tetragonal WGeSi [I4mm] / DFT (LDA) / unit-cell volume 83.70 Å³ / number of formula units Z 2 / volume per atom 13.95 Å³
tetragonal MgIrGa [I4mm] / DFT (r2SCAN) / unit-cell volume 90.78 Å³ / number of atoms in the cell 6
cubic Si4C3Ge [P-43m] / DFT (r2SCAN) / cell volume V (Z = 1) 101.2 Å³
tetragonal CaZr2Pd3 [P4/mmm] / DFT (r2SCAN) / cell volume V 120.8 Å³ / number of formula units Z 1
hexagonal CsMgBr3 [P6_3/mmc] / r2SCAN+rVV10 / unit cell volume (10 atoms) 318.2 Å³ / volume per atom 31.82 Å³
1T-PtTe2 / rev-vdW-DF2 / volume of the unit cell (3 atoms) 75.14 Å³
tetragonal CeRh2P2 [P4/nmm] / DFT (r2SCAN) / unit cell volume (Z = 2) 164.6 Å³
CdGaON [Pca21] / DFT (r2SCAN) / volume of the conventional unit cell 215.2 Å³ / number of atoms in the cell 16
monoclinic Cd5ZnO6 [C2/m] / DFT (PBEsol) / unit cell volume 296.9 Å³ / number of atoms in the cell 24
monoclinic CuNiHfO4 [Pc] / r2SCAN+U / volume of the unit cell 758.1 Å³ / number of formula units Z 10
cubic Mn6Zn2CN [Fm-3m] / hybrid DFT (HSE06) / unit-cell volume (40 atoms) 538.6 Å³
tetragonal TaVSi2P2 [P4mm] / hybrid DFT (HSE06) / unit cell volume (Z = 1) 83.66 Å³ / volume per atom 13.94 Å³
Sc10In3Sb3 [P-62m] / DFT (r2SCAN) / cell volume V (16 atoms) 373.4 Å³
Ca2CdP2 [Cmc21] / HSE06+D3 / unit-cell volume (20 atoms) 446.6 Å³ / volume per atom 22.33 Å³
rhombohedral ZnHfO3 [R3c] / hybrid DFT (HSE06) (remark: doubtful: two programs disagree under PBEsol) / cell volume (hexagonal axes, Z = 6) 344.8 Å³ / volume per atom 11.49 Å³
wurtzite CdTe / Stillinger-Weber (force field) / unit cell volume (4 atoms) 136.0 Å³
orthorhombic RuAl2 [Fddd] / vdW-DF2 / cell volume (Z = 8) 351.8 Å³
monoclinic Tl2TeI6 [P2_1/c] / HSE06+D3 / volume of the unit cell (18 atoms) 689.4 Å³ / volume per atom 38.30 Å³
cubic Ti3Sn [Pm-3m] / DFT (PBEsol) / unit cell volume (4 atoms) 69.41 Å³
Pt4Pd2Si3 [Amm2] / PET-MAD-S 1.6 (machine-learned potential) / unit cell volume 260.4 Å³ / number of atoms in the cell 18 / volume per atom 14.47 Å³
orthorhombic Sc3B4 [Immm] / DFT (r2SCAN) / cell volume V 167.4 Å³ / number of formula units Z 2
tetragonal CsPd2Sb [P4/nmm] / DFT (r2SCAN) / volume of the unit cell 266.3 Å³ / number of atoms in the cell 8
Zr2Co [I4/mcm] / B3LYP / volume of the unit cell (12 atoms) 235.3 Å³
elpasolite Cs2LiLaCl6 [Fm-3m] / DFT (PBEsol) / unit cell volume (40 atoms) 1188 Å³
hexagonal K3Sb [P6_3/mmc] / r2SCAN+rVV10 / cell volume (Z = 2) 336.2 Å³
monoclinic Rb2NbBr6 [C2/m] / DFT (PBEsol) / volume of the conventional unit cell (18 atoms) 568.3 Å³ / volume per atom 31.57 Å³
tetragonal PdNiGaAl [P4mm] / DFT (PBEsol) / volume of the conventional unit cell 51.94 Å³ / number of atoms in the cell 4
orthorhombic Al4NAs3 [Pmm2] / DFT (PBEsol) / unit cell volume (8 atoms) 151.8 Å³
orthorhombic GaGeSb [Imm2] / r2SCAN+rVV10 / conventional cell volume (Z = 4) 317.8 Å³
tetragonal CsMg3GeBi [P4/nmm] / hybrid DFT (HSE06) / volume of the unit cell (12 atoms) 357.0 Å³
tetragonal CuZnCl4 [P-4m2] / PBE+D3(BJ) / volume of the conventional unit cell 139.8 Å³ / number of formula units Z 1
wurtzite ZnO [P63mc] / DFT (PBE) / cell volume V (Z = 2) 49.87 Å³